Crystal	Space group	Case	Theory	Remark	Result
RbKMg2Bi2	P4mm, no. 99	neutral Rb monovacancy, supercell size: 24 atoms, reference: pure elements	HSE	doubtful: it includes the strain energy of another functional's geometry	defect formation enthalpy ΔH_f 1.88 eV
CrTiSbO6	P42nm, no. 102	temperature: 600 K	r²SCAN+U	-	cubic anharmonicity of the forces at classical thermal amplitudes as a percentage of the harmonic term 19; percent 4-phonon contribution to τ⁻¹ of heat-carrying phonons 6; off-diagonal contribution to lattice thermal conductivity in percent 8
BaAl2GeO6	C2/c, no. 15	-	r²SCAN	-	incompressibility 51 GPa
Fe3PdO	Pm-3m, no. 221	fixed Fe3PdN cell	rVV10	-	calculated energy gap 0.00 eV
Ti6In2H	Fm-3m	-	r²SCAN	-	ΔH_f -0.27 eV atom⁻¹
Cu3MgCr4O12	Im-3, no. 204	-	r²SCAN+U	-	net magnetic moment μ 0.00 μ_B/atom
BiTi8O7	Cmmm, no. 65	-	r²SCAN	-	modulus of elasticity in shear 91 GPa; E 231 GPa
Cu2O(SeO4)	C2/m, no. 12	-	r²SCAN shifted to the HSE06 gap	-	photon energy at which the direct absorption coefficient reaches 1 μm⁻¹ 3.32 eV; calculated absorption threshold measured from the band-gap energy 0.00 eV; photon energy at which the direct absorption coefficient reaches 10 μm⁻¹ 3.37 eV; direct absorption coefficient at 589 nm 0.00 per μm; η_max of an ideal 0.5 μm thick solar cell (direct transitions only) 2.2 %
LiCuGa2SeS3	Cm, no. 8	-	r²SCAN	-	effective mass of electrons 0.22 m0
D023-ZrGa3(114) surface	-	terminated by ZrGa3 over ZrGa3	r²SCAN	-	directionally averaged tensile surface stress 2.4 N/m
L12 FeNi3	Pm-3m, no. 221	-	r²SCAN	-	EFG V_zz (Fe) 0.00 ×10²¹ V/m²; EFG V_zz (Ni) 0.91 ×10²¹ V/m²; asymmetry parameter η of the Ni EFG tensor 0.00; magnitude of C_Q(Ni) 3.55 MHz; Ni NQR frequency ν_NQR (highest line) 1.78 MHz
Cs2Cr(NO3)5	P3221, no. 154	-	r²SCAN+U	-	opposite-spin valence band edge below the VBM 0.02 eV; fully spin-polarised energy range at the bottom of the conduction band 0.14 eV
Sc8SnS4	I4/m, no. 87	Mössbauer hyperfine parameters of 119Sn	r²SCAN	-	chemical isomer shift of tin relative to SnO2 or CaSnO3 1.92 mm/s; nuclear quadrupole splitting of Sn -0.53 mm/s; EFG V_zz (Sn) 6.39 ×10²¹ V/m²; asymmetry parameter η of the Sn EFG tensor 0.00
MgCdGe2As4	I-4, no. 82	temperature: 600 K	r²SCAN+rVV10	-	lattice thermal conductivity κ_L in the a direction 3.9 W/m·K; κ_L along b 3.9 W/m·K; κ_ph ∥ c 3.6 W/m·K
Pb6Se5	C2/m, no. 12	electron transport	HSE06 with spin–orbit coupling	-	Seebeck coefficient at 300 K and a carrier concentration of 1e+18 cm⁻³ -15 uV/K; Seebeck coefficient at 300 K and a carrier concentration of 1e+19 cm⁻³ -16 uV/K; Seebeck coefficient at 300 K and a carrier concentration of 1e+20 cm⁻³ -25 uV/K; Seebeck coefficient at 300 K and a carrier concentration of 1e+21 cm⁻³ -33 uV/K
Ge3N4	I-43d, no. 220	-	HSE	-	calculated lowest direct bandgap 3.46 eV; calculated band gap in the presence of spin-orbit coupling 3.42 eV